rhombohedral Al$_{4}$AsGaSb$_{4}$ in R3m, no. 160, biaxial ε$_{∥}$ = +3%, (0001) plane
functional: PBEsol
strain energy: 16.89 meV/atom
mean biaxial stress (tension positive): 3.131 GPa

trigonal ordered Hf$_{0.5}$Zr$_{0.5}$S$_{2}$ in P$\bar{3}$m1, no. 164, biaxial ε$_{∥}$ = +2.25%, (0001) plane
functional: rev-vdW-DF2
strain energy: 10.72 meV/atom
mean biaxial stress (tension positive): 3.340 GPa

tetragonal Br$_{4}$I$_{2}$K$_{2}$Te in I4/m, no. 87, biaxial ε$_{∥}$ = -1.5%, (001) plane
functional: PET-MAD-S 1.6 (machine-learned potential)
strain energy: 0.869 meV/atom
mean biaxial stress (tension positive): -0.262 GPa

rhombohedral ordered Ge$_{0.5}$Si$_{3.5}$C in R3m, no. 160, biaxial ε$_{∥}$ = -1%, (11$\bar{2}$0) plane
functional: SevenNet-0 (machine-learned potential)
strain energy: 2.005 meV/atom
mean biaxial stress (tension positive): -2.004 GPa

Cs2ZrCl6 in P-3m1, +1.5% uniaxial strain along [1-100]
functional: r²SCAN+D3(BJ)+SOC
strain energy: 0.589 meV/atom
longitudinal stress in uniaxial tension (+) or compression (−): 0.403 GPa

NaLiCdO2 in P3m1, +3% biaxial strain in the (11-20) plane, other dimensions held
functional: PBEsol
strain energy: 9.859 meV/atom
mean biaxial stress (tension positive): 3.978 GPa

trigonal magnesium cadmium sulfide MgCd$_{2}$S$_{3}$ in P$\bar{3}$m1, no. 164, biaxial ε$_{∥}$ = -0.5%, (0001) plane
functional: r2SCAN
strain energy: 0.573 meV/atom
mean biaxial stress (tension positive): -0.762 GPa

cubic magnesium telluride MgTe in F$\bar{4}$3m, no. 216, +1.6% biaxial strain in (001), no Poisson relaxation
functional: PBEsol
strain energy: 3.927 meV/atom
mean biaxial stress (tension positive): 1.164 GPa

orthorhombic intermetallic Ag$_{2}$CuAl$_{5}$ in Cmmm, no. 65, -2.25% biaxial strain in (010), no Poisson relaxation
functional: r2SCAN
remark: doubtful
strain energy: 13.95 meV/atom

trigonal tin germanide SnGe$_{2}$ in P$\bar{3}$m1, no. 164, biaxial ε$_{∥}$ = -1%, (0001) plane
functional: GFN1-xTB (tight binding)
strain energy: 1.772 meV/atom
mean biaxial stress (tension positive): -1.083 GPa

monoclinic cadmium zinc tungsten oxide CdZn$_{3}$W$_{4}$O$_{16}$ in P2, no. 3, +2% biaxial strain in (100), no Poisson relaxation
functional: PBEsol
strain energy: 7.590 meV/atom
mean biaxial stress (tension positive): 4.905 GPa

β-O$_{2}$Pb in P4$_{2}$/mnm, no. 136, biaxial ε$_{∥}$ = +2.4%, (100) plane
functional: vdW-DF3-opt1
strain energy: 5.687 meV/atom
mean biaxial stress (tension positive): 3.173 GPa